Task: estimate the r2SCAN result for rhombohedral ordered In₀.₅Al₀.₅O (space group R3̄m).
Answer: avg. Bader charge (In) 0.67 e, avg. Bader charge (Al) 2.58 e and avg. Bader charge (O) -1.62 e

Q: What does r2SCAN give for tetragonal Fr₃PoF₈ (space group I4̄2m)?
A: The avg. Bader charge (Fr) is 0.95 e, the avg. Bader charge (Po) is 3.04 e and the avg. Bader charge (F) is -0.73 e.

Q: What does r2SCAN give for monoclinic Pd₂Ag₅Au₄ (space group P2/m)?
A: The avg. Bader charge (Pd) is -0.02 e, the avg. Bader charge (Ag) is 0.18 e and the avg. Bader charge (Au) is -0.22 e.

Task: estimate the r2SCAN result for TlC3ON3 (space group C2/c).
Answer: avg. Bader charge (Tl) 0.83 e, avg. Bader charge (C) 0.87 e, avg. Bader charge (O) -0.59 e and avg. Bader charge (N) -0.95 e

Q: What does r2SCAN give for L21 Rh₂MnSb?
A: The avg. Bader charge (Rh) is -0.64 e, the avg. Bader charge (Mn) is 0.88 e and the avg. Bader charge (Sb) is 0.40 e.

Q: What does r2SCAN give for tetragonal BaPd₄Si₄ (space group I4/m)?
A: The avg. Bader charge (Ba) is 1.35 e, the avg. Bader charge (Pd) is -0.89 e and the avg. Bader charge (Si) is 0.56 e.

Task: estimate the r2SCAN+rVV10 result for orthorhombic C₅H₅Br₂N₃ (space group Pbcn).
Answer: avg. Bader charge (C) 0.42 e, avg. Bader charge (H) 0.38 e, avg. Bader charge (N) -1.29 e and avg. Bader charge (Br) -0.08 e

Q: What does r2SCAN+rVV10 give for trigonal CsNa₂Bi (space group P3̄m1)?
A: The avg. Bader charge (Cs) is 0.61 e, the avg. Bader charge (Na) is 0.76 e and the avg. Bader charge (Bi) is -2.14 e.